DFT results

Task: estimate the DFT-r2SCAN result for TaW2 (Fmmm).
Answer: atomic volume 16.5 Å³/atom

Q: What does r2SCAN+rVV10 give for Cs2K2CdAs2 (R-3m)?
A: The formation energy is -0.54 eV per atom.

Q: What does r2SCAN+rVV10 give for HfO2 (010) [Pbca] deposited on monoclinic Sr2B2O5 (101)?
A: The minimum atom–atom distance between film and substrate is 1.50 Å.

Q: What does DFT-r2SCAN give for Sc2PtAl3 (R-3m)?
A: The modulus of rigidity is 78.3 GPa, the modulus of elasticity in tension is 193 GPa, the transverse contraction ratio is 0.23, the mass per unit volume is 5.86 g/cm3, the bulk modulus of elasticity is 121 GPa and the AU is 0.02.